Computed values

crystal, symmetry, theory, result
SnAs2S2Te2, I-4m2, MACE-MPA-0 (machine-learned potential), volume of the conventional unit cell (Z = 2) 360.1 Å³; volume per atom 25.72 Å³
Pd3TeSe, R3, PBEsol, volume of the conventional unit cell (hexagonal axes) 292.2 Å³; number of formula units Z 3
AsCl3, R-3, HSE06+D3, "volume of the conventional unit cell (hexagonal axes, 24 atoms) 826.3 Å³"
cobalt nickel silicide CoNi2Si6, P-3m1, revPBE, volume of the conventional unit cell 120.6 Å³; number of formula units Z 1
Zn6S3SeTe2, Cm, PET-OMat-S (machine-learned potential), volume of the conventional unit cell (Z = 2) 570.3 Å³; volume per atom 23.76 Å³
zirconium titanium silicide ZrTiSi2, P21/m, SevenNet-l3i5 (machine-learned potential), volume of the conventional unit cell 132.4 Å³; number of atoms in the cell 8
strontium rhodium fluoride SrRhF6, P-1, r2SCAN, volume of the conventional unit cell 101.8 Å³; number of atoms in the cell 8; volume per atom 12.73 Å³
Ru4Ni5Pt, Amm2, PET-OMat-S (machine-learned potential), volume of the conventional unit cell 250.6 Å³; number of atoms in the cell 20; volume per atom 12.53 Å³
YAuO2, P63/mmc, HSE06, volume of the conventional unit cell 131.7 Å³; number of atoms in the cell 8
yttrium indium nitride YIn2N3, P-3m1, PET-MAD-S 1.6+D3(BJ) (machine-learned potential), volume of the conventional unit cell 78.15 Å³; number of atoms in the cell 6
Li2Se2, P63/mmc, r²SCAN+rVV10, volume of the conventional unit cell 153.1 Å³; number of atoms in the cell 8
Pd3AuBiSn, P3m1, PBE, volume of the conventional unit cell 113.8 Å³; number of atoms in the cell 6